{"formula": "Sc₄Y₅", "sg": "I4/mmm", "xc": "DFT-r2SCAN", "remark": "metallic, and in good metals electrons carry most of the heat", "B/G ratio": 1.77, "longitudinal speed of sound [km s⁻¹]": 4.42, "transverse sound velocity [km s⁻¹]": 2.51, "average sound speed v_avg [km s⁻¹]": 2.79, "Debye characteristic temperature [K]": 268, "minimal lattice thermal conductivity (k_min) [W/m·K]": 0.55}
{"formula": "BiInLa₆", "sg": "P4/mmm", "xc": "DFT-r2SCAN", "atomic volume [Å3/atom]": 33}
{"formula": "CdYIO₆", "sg": "P-31c", "xc": "r2SCAN shifted to the HSE06 gap", "optical absorption edge at 1 μm⁻¹ (direct transitions only) [eV]": 3.99, "theoretical offset of the absorption onset above the band gap [eV]": 0.59, "optical absorption edge at 10 μm⁻¹ (direct transitions only) [eV]": 4.82, "direct optical absorption coefficient α at λ = 589 nm [per μm]": 0.00, "photovoltaic efficiency limit of a 0.5 μm film from direct optical transitions [%]": 0.3}
{"formula": "Bi₂CsBr₇", "sg": "P-1", "case": "(001) surface plane, outermost layer Br, subsurface Br and Bi, from the bulk band edges", "xc": "DFT-HSE06", "conduction band minimum below the vacuum level [eV]": 3.6}
{"formula": "BaNi3Sb2", "sg": "C2/m", "xc": "DFT-r2SCAN", "DOS at EF with SOC [per eV per atom]": 0.61}
{"formula": "Li4SrAs2", "sg": "R-3m", "xc": "DFT-r2SCAN", "cell length a [angstrom]": 4.401, "c-axis length [angstrom]": 24.05, "crystal density [g/cm³]": 3.276, "⟨dNN⟩ [angstrom]": 2.676}
{"formula": "Ga₄Mn₃LaO₁₂", "sg": "Im-3", "xc": "r2SCAN+U", "net magnetic moment μ [Bohr magnetons per atom]": 0.0}
{"formula": "Al₂CO (aluminium monoxycarbide)", "sg": "R-3m", "case": "(10-10)-plane biaxial strain: +1.5%", "xc": "DFT-r2SCAN", "atomic volume [Å3/atom]": 10}